First-principles data

Crystal  Symmetry  Case  Method  Result
ZnSiAsP  Cc  Al-on-Si substitution (Al(Si))  r2SCAN with HSE06 band edges  transition level ε(0/−1) measured from the VBM 0.03 eV; transition level ε(0/−1) measured down from the CBM 1.78 eV
α-Al2O3  R-3c  Hf-Zr pair (Hf(Al)–Zr(Al))  PBE0  transition level ε(+2/+1) measured from the VBM 5.51 eV; transition level ε(+1/0) measured from the VBM 6.24 eV; transition level ε(0/−1) measured from the VBM 7.16 eV; transition level ε(−1/−2) measured from the VBM 8.18 eV